{"formula": "In₂B₃N₅", "sg": "Fmm2", "xc": "rev-vdW-DF2", "unit cell volume [Å³]": 461.4, "number of formula units Z": 4, "volume per atom [Å³]": 11.53}